First-principles data

Formula & Space group & System & Theory & Remark & Result \\
\hline
chalcopyrite AgGaSe$_{2}$ & I$\bar{4}$2d, #122 & interstitial selenium ($\mathrm{Se_{i}}$), optimal growth conditions for forming the defect & r²SCAN with HSE06 band edges & - & formation energy E$_{f}$ of the defect with charge +2 for a Fermi level at the top of the valence band 1.40 eV; formation energy E$_{f}$ of the defect with charge +1 for a Fermi level at the top of the valence band 1.28 eV; formation energy E$_{f}$ of the defect with charge 0 for a Fermi level at the top of the valence band 1.64 eV; formation energy E$_{f}$ of the defect with charge -1 for a Fermi level at the top of the valence band 3.85 eV \\
Ba3Al(BO3)3 & R-3 & Mg on Al's site, site 3a at 0 0 0, in the growth that favours it most & r²SCAN with HSE06 band edges & further charges may be stable & formation energy E$_{f}$ of the defect with charge +1 for a Fermi level at the top of the valence band 1.90 eV; formation energy E$_{f}$ of the defect with charge 0 for a Fermi level at the top of the valence band 1.10 eV; formation energy E$_{f}$ of the defect with charge -1 for a Fermi level at the top of the valence band 2.33 eV \\
bismuth indium molybdenum oxide (Bi$_{3}$InMo$_{2}$O$_{12}$) & C2/c, #15 & tin dopant on an indium site ($\mathrm{Sn_{In}}$), optimal growth conditions for forming the defect & r²SCAN with HSE06 band edges & further charges may be stable & formation energy E$_{f}$ of the defect with charge +1 for a Fermi level at the top of the valence band -2.48 eV; formation energy E$_{f}$ of the defect with charge 0 for a Fermi level at the top of the valence band 0.69 eV; formation energy E$_{f}$ of the defect with charge -1 for a Fermi level at the top of the valence band 4.78 eV \\
LaTa3O9 & Pnma & Ti on Ta's site, site 4a at 0 0 0, in the growth that favours it most & r²SCAN with HSE06 band edges & further charges may be stable & formation energy E$_{f}$ of the defect with charge -1 for a Fermi level at the top of the valence band 2.37 eV; formation energy E$_{f}$ of the defect with charge -2 for a Fermi level at the top of the valence band 6.34 eV \\
scandium aluminum nitride (ScAl$_{3}$N$_{4}$) & Cm, #8 & oxygen dopant on a nitrogen site ($\mathrm{O_{N}}$), Wyckoff 2a (0.56, 0, 0.25), at the chemical potential limit that most favors the defect & r²SCAN with HSE06 band edges & further charges may be stable & formation energy E$_{f}$ of the defect with charge +1 for a Fermi level at the top of the valence band -2.98 eV; formation energy E$_{f}$ of the defect with charge -1 for a Fermi level at the top of the valence band 6.14 eV \\
YZnPO & R-3m & P on O's site, in the growth that favours it most & r²SCAN with HSE06 band edges & - & formation energy E$_{f}$ of the defect with charge +1 for a Fermi level at the top of the valence band 3.58 eV; formation energy E$_{f}$ of the defect with charge 0 for a Fermi level at the top of the valence band 3.12 eV; formation energy E$_{f}$ of the defect with charge -1 for a Fermi level at the top of the valence band 3.14 eV \\
copper indium aluminum telluride (Cu$_{2}$InAlTe$_{4}$) & I$\bar{4}$, #82 & aluminum antisite on the indium site ($\mathrm{Al_{In}}$), optimal growth conditions for forming the defect & r²SCAN+rVV10 with HSE06 band edges & - & formation energy E$_{f}$ of the defect with charge 0 for a Fermi level at the top of the valence band 0.02 eV; formation energy E$_{f}$ of the defect with charge -2 for a Fermi level at the top of the valence band 3.88 eV \\
strontium yttrium sulfide (SrY$_{2}$S$_{4}$) & Cmcm, #63 & nitrogen dopant on a sulfur site ($\mathrm{N_{S}}$), at (0, 0.27, 0.61), Wyckoff 8f, defect E$_{form}$ minimized over allowed chemical potentials & r²SCAN+rVV10 with HSE06 band edges & further charges may be stable & formation energy E$_{f}$ of the defect with charge +3 for a Fermi level at the top of the valence band 1.57 eV; formation energy E$_{f}$ of the defect with charge +2 for a Fermi level at the top of the valence band 1.93 eV; formation energy E$_{f}$ of the defect with charge +1 for a Fermi level at the top of the valence band 2.70 eV; formation energy E$_{f}$ of the defect with charge 0 for a Fermi level at the top of the valence band 2.52 eV; formation energy E$_{f}$ of the defect with charge -1 for a Fermi level at the top of the valence band 3.11 eV \\
orthorhombic MoO$_{3}$ & - & copper interstitial ($\mathrm{Cu_{i}}$), assuming phase equilibrium with the bulk decomposition products & r²SCAN+rVV10 with HSE06 band edges & further charges may be stable & formation energy E$_{f}$ of the defect with charge +3 for a Fermi level at the top of the valence band -3.15 eV; formation energy E$_{f}$ of the defect with charge +2 for a Fermi level at the top of the valence band -2.70 eV; formation energy E$_{f}$ of the defect with charge +1 for a Fermi level at the top of the valence band -0.84 eV; formation energy E$_{f}$ of the defect with charge 0 for a Fermi level at the top of the valence band 2.32 eV \\
Rb$_{6}$InP$_{3}$S$_{14}$ & C2/c, #15 & fluorine dopant on a sulfur site ($\mathrm{F_{S}}$), at (0.07, 0.05, 0.35), Wyckoff 8f, defect E$_{form}$ minimized over allowed chemical potentials & r²SCAN+rVV10 with HSE06 band edges & - & formation energy E$_{f}$ of the defect with charge +1 for a Fermi level at the top of the valence band -0.58 eV; formation energy E$_{f}$ of the defect with charge 0 for a Fermi level at the top of the valence band 1.57 eV; formation energy E$_{f}$ of the defect with charge -1 for a Fermi level at the top of the valence band 3.35 eV \\
Mg2GeSiN4 & Pmn21 & Al on Mg's site, in the growth that favours it most & r²SCAN with HSE06 band edges & - & formation energy E$_{f}$ of the defect with charge +1 for a Fermi level at the top of the valence band -1.43 eV; formation energy E$_{f}$ of the defect with charge -1 for a Fermi level at the top of the valence band 5.78 eV \\
lanthanum bismuth selenide (LaBi$_{3}$Se$_{6}$) & P2$_{1}$/m, #11 & interstitial selenium ($\mathrm{Se_{i}}$), optimal growth conditions for forming the defect & r²SCAN+rVV10 with HSE06 band edges & further charges may be stable & formation energy E$_{f}$ of the defect with charge 0 for a Fermi level at the top of the valence band 1.53 eV; formation energy E$_{f}$ of the defect with charge -1 for a Fermi level at the top of the valence band 3.12 eV; formation energy E$_{f}$ of the defect with charge -2 for a Fermi level at the top of the valence band 3.87 eV \\
nickel scandium oxide (Ni$_{2}$Sc$_{2}$O$_{7}$) & Fd$\bar{3}$m, #227 & oxygen vacancy defect ($\mathrm{Vac_{O}}$), 48f (0.34, 0.12, 0.12), at equilibrium with the competing phases the host would decompose into & r²SCAN with HSE06 band edges & - & formation energy E$_{f}$ of the defect with charge +2 for a Fermi level at the top of the valence band -0.99 eV; formation energy E$_{f}$ of the defect with charge +1 for a Fermi level at the top of the valence band -0.03 eV; formation energy E$_{f}$ of the defect with charge 0 for a Fermi level at the top of the valence band 1.07 eV \\
YInO3 & P63cm & interstitial O, in the growth that favours it most & r²SCAN with HSE06 band edges & - & formation energy E$_{f}$ of the defect with charge +2 for a Fermi level at the top of the valence band 1.18 eV; formation energy E$_{f}$ of the defect with charge +1 for a Fermi level at the top of the valence band 1.61 eV; formation energy E$_{f}$ of the defect with charge 0 for a Fermi level at the top of the valence band 2.54 eV; formation energy E$_{f}$ of the defect with charge -1 for a Fermi level at the top of the valence band 4.68 eV; formation energy E$_{f}$ of the defect with charge -2 for a Fermi level at the top of the valence band 6.87 eV \\
Mg4CdSe5 & P3m1 & Se vacancy, site 1a at 0 0 0.72, in the growth that favours it most & r²SCAN+rVV10 with HSE06 band edges & - & formation energy E$_{f}$ of the defect with charge +2 for a Fermi level at the top of the valence band -0.70 eV; formation energy E$_{f}$ of the defect with charge +1 for a Fermi level at the top of the valence band 0.65 eV; formation energy E$_{f}$ of the defect with charge 0 for a Fermi level at the top of the valence band 1.51 eV; formation energy E$_{f}$ of the defect with charge -1 for a Fermi level at the top of the valence band 3.93 eV; formation energy E$_{f}$ of the defect with charge -2 for a Fermi level at the top of the valence band 6.54 eV \\
sodium erbium oxide (NaErO$_{2}$) & C2/c, #15 & interstitial sodium ($\mathrm{Na_{i}}$), optimal growth conditions for forming the defect & r²SCAN with HSE06 band edges & further charges may be stable & formation energy E$_{f}$ of the defect with charge +1 for a Fermi level at the top of the valence band -1.94 eV \\
Cd$_{4}$Te$_{3}$Se & P$\bar{4}$3m, #215 & nitrogen dopant on a tellurium site ($\mathrm{N_{Te}}$), optimal growth conditions for forming the defect & r²SCAN+rVV10 with HSE06 band edges & - & formation energy E$_{f}$ of the defect with charge 0 for a Fermi level at the top of the valence band 3.49 eV; formation energy E$_{f}$ of the defect with charge -1 for a Fermi level at the top of the valence band 3.57 eV \\
C$_{13}$H$_{8}$AgF$_{3}$N$_{2}$O$_{3}$S$_{2}$ & P$\bar{1}$, #2 & fluorine vacancy defect ($\mathrm{Vac_{F}}$), Wyckoff 2i, x = 0.33, y = 0.92, z = 0.91, at equilibrium with the decomposition phases & r²SCAN+rVV10 with HSE06 band edges & - & formation energy E$_{f}$ of the defect with charge +1 for a Fermi level at the top of the valence band 1.53 eV; formation energy E$_{f}$ of the defect with charge 0 for a Fermi level at the top of the valence band 1.40 eV; formation energy E$_{f}$ of the defect with charge -1 for a Fermi level at the top of the valence band 4.33 eV \\
La(CN2)Cl & P21/m & interstitial N, in equilibrium with the phases into which the crystal would decompose & r²SCAN with HSE06 band edges & further charges may be stable & formation energy E$_{f}$ of the defect with charge +3 for a Fermi level at the top of the valence band 2.05 eV; formation energy E$_{f}$ of the defect with charge +2 for a Fermi level at the top of the valence band 2.52 eV; formation energy E$_{f}$ of the defect with charge +1 for a Fermi level at the top of the valence band 3.83 eV; formation energy E$_{f}$ of the defect with charge 0 for a Fermi level at the top of the valence band 4.96 eV; formation energy E$_{f}$ of the defect with charge -1 for a Fermi level at the top of the valence band 6.92 eV; formation energy E$_{f}$ of the defect with charge -2 for a Fermi level at the top of the valence band 10.03 eV \\
o-MgB$_{12}$C$_{2}$ & - & phosphorus dopant on a carbon site ($\mathrm{P_{C}}$), optimal growth conditions for forming the defect & r²SCAN with HSE06 band edges & - & formation energy E$_{f}$ of the defect with charge +1 for a Fermi level at the top of the valence band -0.65 eV; formation energy E$_{f}$ of the defect with charge 0 for a Fermi level at the top of the valence band 2.25 eV \\
zinc-blende GaAs & - & chromium interstitial ($\mathrm{Cr_{i}}$), optimal growth conditions for forming the defect & r²SCAN with HSE06 band edges & further charges may be stable & formation energy E$_{f}$ of the defect with charge +3 for a Fermi level at the top of the valence band 1.82 eV; formation energy E$_{f}$ of the defect with charge +2 for a Fermi level at the top of the valence band 1.36 eV; formation energy E$_{f}$ of the defect with charge +1 for a Fermi level at the top of the valence band 1.47 eV \\
strontium gallium arsenide (SrGa$_{2}$As$_{2}$) & P2/m, #10 & strontium vacancy defect ($\mathrm{Vac_{Sr}}$), Wyckoff 1a (0, 0, 0), at the chemical potential limit that most favors the defect & r²SCAN with HSE06 band edges & further charges may be stable & formation energy E$_{f}$ of the defect with charge -2 for a Fermi level at the top of the valence band 1.32 eV \\
Pr5Si2O8(SeO3)3F & P-1 & Zr on Pr's site, site 2i at 0.35 0.47 0.26, in the growth that favours it most & r²SCAN with HSE06 band edges & - & formation energy E$_{f}$ of the defect with charge +1 for a Fermi level at the top of the valence band -0.98 eV; formation energy E$_{f}$ of the defect with charge 0 for a Fermi level at the top of the valence band 2.61 eV; formation energy E$_{f}$ of the defect with charge -1 for a Fermi level at the top of the valence band 5.77 eV \\
Al$_{2}$AsP & P$\bar{4}$m2, #115 & aluminum vacancy defect ($\mathrm{Vac_{Al}}$), optimal growth conditions for forming the defect & r²SCAN with HSE06 band edges & further charges may be stable & formation energy E$_{f}$ of the defect with charge +3 for a Fermi level at the top of the valence band 1.51 eV; formation energy E$_{f}$ of the defect with charge +2 for a Fermi level at the top of the valence band 2.16 eV; formation energy E$_{f}$ of the defect with charge +1 for a Fermi level at the top of the valence band 2.67 eV; formation energy E$_{f}$ of the defect with charge 0 for a Fermi level at the top of the valence band 3.62 eV; formation energy E$_{f}$ of the defect with charge -1 for a Fermi level at the top of the valence band 4.53 eV; formation energy E$_{f}$ of the defect with charge -2 for a Fermi level at the top of the valence band 5.67 eV \\